Calculated properties

DFT-r2SCAN run on monoclinic Pt6Co2Fe (C2/m, no. 12) finished: magnetization = 0.86 T, spin polarization at the Fermi level = -39 %
r2SCAN+SOC run on trigonal Sn2Sb2Te4S (P-3m1, no. 164), electrons (remark: The undoped crystal's own electrons and holes change the coefficient by 10 μV/K or more up to 10¹⁸ per cm³ at 300 K, up to 10¹⁹ at 600 K and up to 10²⁰ at 900 K, and the second set's often at heavier doping and lower temperature too. Those values, of which some even have their sign reversed, hang on the gap, and on giving electrons and holes the same relaxation time. r2SCAN usually makes a gap too narrow. HSE06 gives these bands a gap of 0.11 eV) finished: thermopower at 900 K for a doping level of 1e+18 cm⁻³ = 43 μV/K, thermopower at 900 K for a doping level of 1e+20 cm⁻³ = -207 μV/K
DFT-r2SCAN run on WSi2 on O-terminated diamond(110) finished: interface energy E_int = 0.01 J/m²
r2SCAN+SOC run on Ba2AgSi3 (Fddd) (remark: The undoped crystal's own electrons and holes change the coefficient by 10 μV/K or more up to 10¹⁹ per cm³ at 300 K, up to 10²⁰ at 600 K and up to 10²¹ at 900 K, and the second set's often at heavier doping and lower temperature too. Those values, of which some even have their sign reversed, hang on the gap, and on giving electrons and holes the same relaxation time. r2SCAN usually makes a gap too narrow) finished: intrinsic electrical conductivity in the c direction divided by the relaxation time at 300 K = 0.52 ×10¹⁸ per Ω m s, intrinsic electrical conductivity in the c direction divided by the relaxation time at 600 K = 2.4 ×10¹⁸ per Ω m s, intrinsic electrical conductivity in the c direction divided by the relaxation time at 900 K = 4.4 ×10¹⁸ per Ω m s
DFT-r2SCAN run on Cu3TaSe2S2 (Cmm2) finished: high-frequency dielectric constant ε∞ = 6.22, ionic dielectric constant ε_ion = 0.28, refractive index n = 2.49, Δn = 0.028, sub-bandgap reflectance = 0.183, electronic polarisability = 26.3 Å³ per formula unit
HSE06+SOC run on RbSc5Te8 (C2/m) finished: undoped electrical conductivity over relaxation time at 600 K = 0.0057 ×10¹⁸ per Ω m s, undoped electrical conductivity over relaxation time at 900 K = 0.10 ×10¹⁸ per Ω m s
r2SCAN+rVV10 run on trigonal ReHgCl6 (P-31c, no. 163) finished: mass density = 4.80 g/cm^3, energy above the convex hull of competing phases = -17 meV per atom, atomization energy per atom = 2.97 eV atom⁻¹
DFT-r2SCAN run on Fe5Ni4 (I4/mmm) finished: hyperbolic window width = 0.00 eV, mean interband ε″ (800–2500 nm) = 31
r2SCAN with HSE06 band edges run on tetragonal ZnNaP (P4/nmm, no. 129), H in an interstitial position, at the allowed chemical potentials that minimize its formation energy finished: formation energy in the +1 charge state with the Fermi level at the valence band maximum = 1.02 eV, formation energy in the 0 charge state with the Fermi level at the valence band maximum = 2.33 eV, formation energy in the -1 charge state with the Fermi level at the valence band maximum = 2.93 eV
r2SCAN+rVV10 run on hexagonal LiBrO4·3H2O (P63mc, no. 186) finished: E_above_hull = 93 meV per atom, atomization energy per atom = 3.29 eV atom⁻¹, mass density = 2.48 g/cm^3
DFT-r2SCAN run on cubic GaTa6Sb (Pm-3, no. 200) finished: Sb 5s orbital occupancy per atom = 1.4, occupied Sb 5s band center relative to the Fermi level = -11.03 eV, Sb 5p orbital occupancy per atom = 3.4, occupied Sb 5p band center relative to the Fermi level = -4.64 eV
DFT-r2SCAN run on hexagonal Sn6Fe6Zr(0001) (P6/mmm, no. 191) finished: electron work function = 4.77 eV
r2SCAN+U run on cubic WNiPb2O6 (Fm-3m, no. 225) finished: ΔHf = -1.69 eV atom⁻¹
DFT-r2SCAN run on tetragonal In2Pd8S (P4/mmm, no. 123) finished: ρa(300 K) = 26 μΩ·cm, ρ (I ∥ c) at 300 K = 31 μΩ·cm
DFT-r2SCAN run on cubic GdLiK2H6(111) (Fm-3m, no. 225) finished: surface energy σ = 0.14 J/m²
r2SCAN+rVV10 run on monoclinic CdCu2GeTeSe3(110) (Cm, no. 8), top layer half a plane of Te, then Cu, from the bulk band edges finished: surface ionization energy = 5.35 eV
DFT-PBEsol run on monoclinic Cu2Y2Zn2As3P (Cm, no. 8), under biaxial strain of +2% in the (001) plane finished: frequency of the lowest Γ-point optical mode (negative values denote imaginary frequencies) = 60.29 1/cm
LAK run on monoclinic Al3GaN3As (Cm, no. 8), under 6 GPa pressure finished: calculated bandgap = 0.00 eV
DFT-r2SCAN run on orthorhombic Sc2B3C2 (Cmmm, no. 65) finished: plasma energy = 4.73 eV, vF,rms = 5.62 ×10⁵ m/s, product of electrical resistivity ρ and carrier mean free path λ = 13.1 ×10⁻¹⁶ Ω m², ωp,min = 4.34 eV, largest principal plasma frequency = 5.29 eV, resistivity–mean free path product along the best axis = 10.5 ×10⁻¹⁶ Ω m²
DFT-PBEsol run on BaW2O6 (C2/m) finished: volume = 14.9 Å^3/atom
DFT-r2SCAN run on Cd3Be2O5 (Pm) finished: net spin moment = 0.00 μB per atom
DFT-r2SCAN run on orthorhombic CuPtCoTi (Pmmm, no. 47) (remark: The state that began with all its spins parallel has lost its moments, and lies 12 meV per spin above this order in r2SCAN, which is far less than parallel spins do in the model. So its spins don't follow the model, and none of these values can be relied on) finished: Curie-Weiss temperature θCW = -202 K, bandwidth of spin-wave excitations = 139 meV, max. magnon speed = 69 km s⁻¹
DFT-PBEsol run on HfZrTiN2 (R3m) finished: volume = 13.0 Å^3/atom
DFT-PBEsol run on monoclinic Y6As5 (C2/m, no. 12) finished: bulk elastic modulus = 71 GPa
DFT-PBEsol run on monoclinic PdRhBa6 (C2/m, no. 12), neutral Pd-site vacancy, 32 atoms per supercell finished: near-Fermi-level density of states (DOS, window half-width ≈ 0.4 eV) = 0.808 states/eV per atom
r2SCAN+U run on orthorhombic SrMn3P3O12(011) (Imma, no. 74), top layer half a plane of MnO4, then 2 Mn finished: occupied surface-state level above the bulk VBM = 0.18 eV, offset of the empty surface band minimum below the bulk CBM = 0.15 eV, mean in-plane tensile surface stress = -0.2 N/m
DFT-r2SCAN run on GaP, diffusion of interstitial Si, charge state 0 finished: E_mig for diffusion in three dimensions = 0.90 eV
r2SCAN+rVV10 run on orthorhombic AuLa3N (Cmcm, no. 63) finished: D(EF) = 0.75 per eV per atom
DFT-r2SCAN run on NbIr4Al5 (P4/mmm) finished: plasma energy = 4.14 eV, vF,rms = 7.05 ×10⁵ m/s, product of electrical resistivity ρ and carrier mean free path λ = 21.8 ×10⁻¹⁶ Ω m², ωp,min = 3.95 eV, largest principal plasma frequency = 4.24 eV, resistivity–mean free path product along the best axis = 20.4 ×10⁻¹⁶ Ω m²
DFT-r2SCAN run on tetragonal GaPtRhSc (I-4m2, no. 119) finished: perceptual lightness L* = 78, redness (a*) = 1, CIELAB b* = 6, CIELAB chroma = 6
r2SCAN+rVV10 run on Pm-3m ScPt3 (100) on a P42/nmc HfO2 (001) substrate finished: shortest interatomic distance across the interface = 2.02 Å, dipole potential step across the interface = 0.68 eV
DFT-r2SCAN run on Ti4CN3 (R-3m) finished: mean Ti Bader volume = 7.7 Å^3, mean C Bader volume = 12.1 Å^3, mean N Bader volume = 11.4 Å^3